orthorhombic Y2CuGa3 [Fmmm, No. 69]
functional: DFT-r2SCAN
400–700 nm absorption cross section per volume of a sphere in water in the small-particle limit: 19 μm²/μm³
700–1350 nm absorption cross section per volume of a sphere in water in the small-particle limit: 6.6 μm²/μm³

triclinic Cu2Mn3Sn(PO4)6 [P1, No. 1]
functional: r2SCAN+U
absolute value of the spin moment μ_S at the Cu site (SOC included): 0.75 μ_B
net spin magnetic moment including spin–orbit interaction: 3.00 μB per formula unit